crystal & symmetry & method & result \\
\hline
monoclinic Mn1 Te3 V1 & No. 11 & r2SCAN+rVV10 & zz component of the Mn electric-field-gradient tensor in its principal axis system -0.63 ×10²¹ V/m²; η$_{Q}$(Mn) 0.28; modulus of the manganese nuclear quadrupole coupling e²Qq/h 5.00 MHz; highest Mn NQR frequency 1.48 MHz; zz component of the V electric-field-gradient tensor in its principal axis system 1.53 ×10²¹ V/m²; η$_{Q}$(V) 0.15 \\
hexagonal H1 Se1 Tb1 & No. 187 & DFT (r2SCAN) & zz component of the H electric-field-gradient tensor in its principal axis system -0.48 ×10²¹ V/m²; η$_{Q}$(H) 0.00; modulus of the hydrogen nuclear quadrupole coupling e²Qq/h 0.033 MHz; highest H NQR frequency 0.025 MHz; zz component of the Se electric-field-gradient tensor in its principal axis system 4.46 ×10²¹ V/m²; η$_{Q}$(Se) 0.00 \\
tetragonal Au1 K3 O2 & No. 136 & DFT (r2SCAN) & zz component of the O electric-field-gradient tensor in its principal axis system 9.14 ×10²¹ V/m²; η$_{Q}$(O) 0.07; modulus of the oxygen nuclear quadrupole coupling e²Qq/h 5.66 MHz; highest O NQR frequency 1.70 MHz \\
trigonal Br6 Ca1 Mn1 Sn1 & No. 163 & r2SCAN+U+rVV10 & zz component of the Ca electric-field-gradient tensor in its principal axis system 0.52 ×10²¹ V/m²; η$_{Q}$(Ca) 0.00; modulus of the calcium nuclear quadrupole coupling e²Qq/h 0.513 MHz; highest Ca NQR frequency 0.110 MHz; zz component of the Mn electric-field-gradient tensor in its principal axis system -0.091 ×10²¹ V/m²; η$_{Q}$(Mn) 0.00 \\
monoclinic In2 O7 Te2 & No. 15 & DFT (r2SCAN) & zz component of the In electric-field-gradient tensor in its principal axis system 8.94 ×10²¹ V/m²; η$_{Q}$(In) 0.26; modulus of the indium nuclear quadrupole coupling e²Qq/h 167 MHz; highest In NQR frequency 27.7 MHz; zz component of the Te electric-field-gradient tensor in its principal axis system -48.2 ×10²¹ V/m²; η$_{Q}$(Te) 0.19 \\
cubic Bi2 P1 Pd6 & No. 225 & DFT (r2SCAN) & zz component of the Bi electric-field-gradient tensor in its principal axis system 0.00 ×10²¹ V/m²; zz component of the P electric-field-gradient tensor in its principal axis system 0.00 ×10²¹ V/m² \\
rhombohedral Br6 Gd1 K1 Na2 & No. 146 & r2SCAN+rVV10 & zz component of the K electric-field-gradient tensor in its principal axis system 0.94 ×10²¹ V/m²; η$_{Q}$(K) 0.00; modulus of the potassium nuclear quadrupole coupling e²Qq/h 1.37 MHz; highest K NQR frequency 0.687 MHz; zz component of the Gd electric-field-gradient tensor in its principal axis system -0.55 ×10²¹ V/m²; η$_{Q}$(Gd) 0.00 \\
monoclinic Cu1 Ni2 Rh1 & No. 8 & DFT (r2SCAN) & zz component of the Rh electric-field-gradient tensor in its principal axis system -0.52 ×10²¹ V/m²; η$_{Q}$(Rh) 0.84; zz component of the Cu electric-field-gradient tensor in its principal axis system -0.98 ×10²¹ V/m²; η$_{Q}$(Cu) 0.39; modulus of the copper nuclear quadrupole coupling e²Qq/h 5.19 MHz; highest Cu NQR frequency 2.66 MHz \\
Hf3GaCN & P-3m1 & DFT (r2SCAN) & zz component of the N electric-field-gradient tensor in its principal axis system -0.58 ×10²¹ V/m²; η$_{Q}$(N) 0.00; modulus of the nitrogen nuclear quadrupole coupling e²Qq/h 0.288 MHz; highest N NQR frequency 0.216 MHz \\
HfCl3 & P63/mcm & r2SCAN+rVV10 & zz component of the Hf electric-field-gradient tensor in its principal axis system -31.4 ×10²¹ V/m²; η$_{Q}$(Hf) 0.00; modulus of the hafnium nuclear quadrupole coupling e²Qq/h 2557 MHz; highest Hf NQR frequency 548 MHz; zz component of the Cl electric-field-gradient tensor in its principal axis system -4.91 ×10²¹ V/m²; η$_{Q}$(Cl) 0.43 \\
orthorhombic Ag1 Bi1 O1 S1 & No. 54 & DFT (r2SCAN) & zz component of the O electric-field-gradient tensor in its principal axis system 0.60 ×10²¹ V/m²; η$_{Q}$(O) 0.40; modulus of the oxygen nuclear quadrupole coupling e²Qq/h 0.373 MHz; highest O NQR frequency 0.109 MHz; zz component of the S electric-field-gradient tensor in its principal axis system 5.80 ×10²¹ V/m²; η$_{Q}$(S) 0.83 \\
La3Rh3Bi4 & I-43d & r2SCAN+rVV10 & zz component of the La electric-field-gradient tensor in its principal axis system 7.12 ×10²¹ V/m²; η$_{Q}$(La) 0.00; modulus of the lanthanum nuclear quadrupole coupling e²Qq/h 35.5 MHz; highest La NQR frequency 7.60 MHz; zz component of the Rh electric-field-gradient tensor in its principal axis system -2.97 ×10²¹ V/m²; η$_{Q}$(Rh) 0.00 \\
K2Ni3F8 & C2/m & r2SCAN+U & zz component of the K electric-field-gradient tensor in its principal axis system -2.90 ×10²¹ V/m²; η$_{Q}$(K) 0.39; modulus of the potassium nuclear quadrupole coupling e²Qq/h 4.23 MHz; highest K NQR frequency 2.17 MHz \\
monoclinic C3 N2 O1 Ti6 & No. 12 & DFT (r2SCAN) & zz component of the O electric-field-gradient tensor in its principal axis system -0.35 ×10²¹ V/m²; η$_{Q}$(O) 0.38; modulus of the oxygen nuclear quadrupole coupling e²Qq/h 0.215 MHz; highest O NQR frequency 0.063 MHz; zz component of the N electric-field-gradient tensor in its principal axis system -0.29 ×10²¹ V/m²; η$_{Q}$(N) 0.87 \\
Sr2CuSn6 & Amm2 & DFT (r2SCAN) & zz component of the Cu electric-field-gradient tensor in its principal axis system -2.44 ×10²¹ V/m²; η$_{Q}$(Cu) 0.02; modulus of the copper nuclear quadrupole coupling e²Qq/h 13.0 MHz; highest Cu NQR frequency 6.49 MHz \\
orthorhombic Al3 Cu2 Fe1 Sc2 Zr1 & No. 38 & DFT (r2SCAN) & zz component of the Sc electric-field-gradient tensor in its principal axis system -2.50 ×10²¹ V/m²; η$_{Q}$(Sc) 0.16; modulus of the scandium nuclear quadrupole coupling e²Qq/h 13.3 MHz; highest Sc NQR frequency 2.85 MHz; zz component of the Zr electric-field-gradient tensor in its principal axis system -2.13 ×10²¹ V/m²; η$_{Q}$(Zr) 0.84 \\
Hf4CuGa & P4/mcc & DFT (r2SCAN) & zz component of the Hf electric-field-gradient tensor in its principal axis system 14.5 ×10²¹ V/m²; η$_{Q}$(Hf) 0.26; modulus of the hafnium nuclear quadrupole coupling e²Qq/h 1184 MHz; highest Hf NQR frequency 252 MHz; zz component of the Cu electric-field-gradient tensor in its principal axis system 3.28 ×10²¹ V/m²; η$_{Q}$(Cu) 0.00 \\
C9H5BrO2 & P21 & r2SCAN+rVV10 & zz component of the Br electric-field-gradient tensor in its principal axis system 73.4 ×10²¹ V/m²; η$_{Q}$(Br) 0.05; modulus of the bromine nuclear quadrupole coupling e²Qq/h 548 MHz; highest Br NQR frequency 274 MHz \\
orthorhombic B4 Ca2 Co2 Ir1 Rh2 & No. 69 & DFT (r2SCAN) & zz component of the Ca electric-field-gradient tensor in its principal axis system 3.22 ×10²¹ V/m²; η$_{Q}$(Ca) 0.66; modulus of the calcium nuclear quadrupole coupling e²Qq/h 3.18 MHz; highest Ca NQR frequency 0.649 MHz; zz component of the Co electric-field-gradient tensor in its principal axis system 2.37 ×10²¹ V/m²; η$_{Q}$(Co) 0.45 \\
monoclinic C3 Ga3 Sc2 Zr4 & No. 15 & DFT (r2SCAN) & zz component of the Sc electric-field-gradient tensor in its principal axis system 2.66 ×10²¹ V/m²; η$_{Q}$(Sc) 0.01; modulus of the scandium nuclear quadrupole coupling e²Qq/h 14.2 MHz; highest Sc NQR frequency 3.03 MHz \\
monoclinic Cs2 F1 Hg1 & No. 12 & r2SCAN+rVV10 & zz component of the F electric-field-gradient tensor in its principal axis system 0.25 ×10²¹ V/m²; η$_{Q}$(F) 0.29 \\
tetragonal Cr1 Mn3 V2 & No. 123 & DFT (r2SCAN) & zz component of the V electric-field-gradient tensor in its principal axis system 0.69 ×10²¹ V/m²; η$_{Q}$(V) 0.00; modulus of the vanadium nuclear quadrupole coupling e²Qq/h 0.867 MHz; highest V NQR frequency 0.186 MHz; zz component of the Cr electric-field-gradient tensor in its principal axis system -1.83 ×10²¹ V/m²; η$_{Q}$(Cr) 0.00 \\
triclinic Bi4 O11 V2 & No. 2 & DFT (r2SCAN) & zz component of the V electric-field-gradient tensor in its principal axis system -3.56 ×10²¹ V/m²; η$_{Q}$(V) 0.49; modulus of the vanadium nuclear quadrupole coupling e²Qq/h 4.48 MHz; highest V NQR frequency 0.935 MHz \\
MnPd4Ag3 & I4/mmm & DFT (r2SCAN) & zz component of the Mn electric-field-gradient tensor in its principal axis system -0.96 ×10²¹ V/m²; η$_{Q}$(Mn) 0.00; modulus of the manganese nuclear quadrupole coupling e²Qq/h 7.66 MHz; highest Mn NQR frequency 2.30 MHz; zz component of the Pd electric-field-gradient tensor in its principal axis system -2.83 ×10²¹ V/m²; η$_{Q}$(Pd) 0.76 \\
monoclinic Br4 Cd1 K1 Tl1 & No. 11 & r2SCAN+rVV10 & zz component of the K electric-field-gradient tensor in its principal axis system 0.83 ×10²¹ V/m²; η$_{Q}$(K) 0.95; modulus of the potassium nuclear quadrupole coupling e²Qq/h 1.22 MHz; highest K NQR frequency 0.693 MHz; zz component of the Tl electric-field-gradient tensor in its principal axis system -4.56 ×10²¹ V/m²; η$_{Q}$(Tl) 0.89 \\
monoclinic Ga1 Mn1 Pt3 & No. 15 & DFT (r2SCAN) & zz component of the Mn electric-field-gradient tensor in its principal axis system -2.26 ×10²¹ V/m²; η$_{Q}$(Mn) 0.36; modulus of the manganese nuclear quadrupole coupling e²Qq/h 18.0 MHz; highest Mn NQR frequency 5.28 MHz; zz component of the Ga electric-field-gradient tensor in its principal axis system -2.62 ×10²¹ V/m²; η$_{Q}$(Ga) 0.85 \\
HgRhPuO6 & P-31c & DFT (r2SCAN) & zz component of the Rh electric-field-gradient tensor in its principal axis system -2.98 ×10²¹ V/m²; η$_{Q}$(Rh) 0.00; zz component of the O electric-field-gradient tensor in its principal axis system -7.72 ×10²¹ V/m²; η$_{Q}$(O) 0.53; modulus of the oxygen nuclear quadrupole coupling e²Qq/h 4.78 MHz; highest O NQR frequency 1.36 MHz \\
K2Tl2OsO6 & C2/m & DFT (r2SCAN) & zz component of the K electric-field-gradient tensor in its principal axis system -2.27 ×10²¹ V/m²; η$_{Q}$(K) 0.62; modulus of the potassium nuclear quadrupole coupling e²Qq/h 3.32 MHz; highest K NQR frequency 1.76 MHz; zz component of the Tl electric-field-gradient tensor in its principal axis system 13.7 ×10²¹ V/m² \\
triclinic C$_{12}$H$_{8}$F$_{3}$N$_{3}$O & No. 2 & r2SCAN+rVV10 & zz component of the O electric-field-gradient tensor in its principal axis system -15.7 ×10²¹ V/m²; η$_{Q}$(O) 0.12; modulus of the oxygen nuclear quadrupole coupling e²Qq/h 9.72 MHz; highest O NQR frequency 2.91 MHz \\
trigonal C1 Cr2 & No. 164 & DFT (r2SCAN) & zz component of the Cr electric-field-gradient tensor in its principal axis system -1.10 ×10²¹ V/m²; η$_{Q}$(Cr) 0.50; modulus of the chromium nuclear quadrupole coupling e²Qq/h 3.98 MHz; highest Cr NQR frequency 2.07 MHz; zz component of the C electric-field-gradient tensor in its principal axis system 0.45 ×10²¹ V/m²; η$_{Q}$(C) 0.26 \\
orthorhombic As1 Cd1 Na1 O4 & No. 62 & DFT (r2SCAN) & zz component of the As electric-field-gradient tensor in its principal axis system -3.01 ×10²¹ V/m²; η$_{Q}$(As) 0.60; modulus of the arsenic nuclear quadrupole coupling e²Qq/h 22.6 MHz; highest As NQR frequency 12.0 MHz \\
monoclinic Ag2 Co1 S6 V2 & No. 12 & DFT (r2SCAN) & zz component of the Co electric-field-gradient tensor in its principal axis system 3.00 ×10²¹ V/m²; η$_{Q}$(Co) 0.40; modulus of the cobalt nuclear quadrupole coupling e²Qq/h 30.5 MHz; highest Co NQR frequency 6.43 MHz; zz component of the V electric-field-gradient tensor in its principal axis system -5.53 ×10²¹ V/m²; η$_{Q}$(V) 0.92 \\